First-principles data

* rhombohedral Sc-Ir-Ga compound ScIr₂Ga₄ (R3̄m): r2SCAN imaginary part of the interband dielectric function at 3 eV 12, imaginary part of the interband dielectric function at 5 eV 13
* antiperovskite tetramanganese nitride (Pm3̄m): r2SCAN imaginary part of the interband dielectric function at 0.5 eV 11, imaginary part of the interband dielectric function at 0.75 eV 13, imaginary part of the interband dielectric function at 1 eV 16, imaginary part of the interband dielectric function at 1.25 eV 18, imaginary part of the interband dielectric function at 1.5 eV 17, imaginary part of the interband dielectric function at 2 eV 17
* tetragonal ordered RhGa₀.₅Al₀.₅ (P4/mmm): r2SCAN imaginary part of the interband dielectric function at 3 eV 12, imaginary part of the interband dielectric function at 5 eV 5.0
* Ba2Au3SnGe4 (P-4m2): r2SCAN imaginary part of the interband dielectric function at 0.5 eV 95, imaginary part of the interband dielectric function at 0.75 eV 55, imaginary part of the interband dielectric function at 1 eV 31, imaginary part of the interband dielectric function at 1.25 eV 20, imaginary part of the interband dielectric function at 1.5 eV 15, imaginary part of the interband dielectric function at 2 eV 21
* cubic ordered Zr₀.₅Ti₀.₅Al₂ (F4̄3m): r2SCAN imaginary part of the interband dielectric function at 0.5 eV 63, imaginary part of the interband dielectric function at 0.75 eV 45, imaginary part of the interband dielectric function at 1 eV 35, imaginary part of the interband dielectric function at 1.25 eV 33, imaginary part of the interband dielectric function at 1.5 eV 32, imaginary part of the interband dielectric function at 2 eV 26
* cubic Ba-In-Bi compound BaInBi₄ (F4̄3m): r2SCAN+rVV10 imaginary part of the interband dielectric function at 3 eV 12, imaginary part of the interband dielectric function at 5 eV 4.4
* Ta3NiB3 (Cmcm): r2SCAN imaginary part of the interband dielectric function at 0.5 eV 63, imaginary part of the interband dielectric function at 0.75 eV 40, imaginary part of the interband dielectric function at 1 eV 28, imaginary part of the interband dielectric function at 1.25 eV 25, imaginary part of the interband dielectric function at 1.5 eV 22, imaginary part of the interband dielectric function at 2 eV 19
* monoclinic ordered AgTe₀.₅Se₀.₅ (Cm): r2SCAN+rVV10 imaginary part of the interband dielectric function at 0.5 eV 9.4, imaginary part of the interband dielectric function at 0.75 eV 5.4, imaginary part of the interband dielectric function at 1 eV 5.4, imaginary part of the interband dielectric function at 1.25 eV 5.8, imaginary part of the interband dielectric function at 1.5 eV 6.7, imaginary part of the interband dielectric function at 2 eV 7.2
* rhombohedral Sc-Pd-Zn-Ga compound Sc₄PdZnGa₂ (R3̄m): r2SCAN imaginary part of the interband dielectric function at 0.5 eV 72, imaginary part of the interband dielectric function at 0.75 eV 32, imaginary part of the interband dielectric function at 1 eV 18, imaginary part of the interband dielectric function at 1.25 eV 18, imaginary part of the interband dielectric function at 1.5 eV 18, imaginary part of the interband dielectric function at 2 eV 16
* C14 Laves phase PrMn₂: r2SCAN imaginary part of the interband dielectric function at 3 eV 11, imaginary part of the interband dielectric function at 5 eV 5.8
* tetragonal Sr-Pd-Au-Sn compound Sr₂PdAu₃Sn₄ (P4̄m2): r2SCAN imaginary part of the interband dielectric function at 3 eV 11, imaginary part of the interband dielectric function at 5 eV 5.7
* hexagonal lutetium iridium boride (LuIr₃B₂) (P6/mmm): r2SCAN imaginary part of the interband dielectric function at 3 eV 18, imaginary part of the interband dielectric function at 5 eV 9.2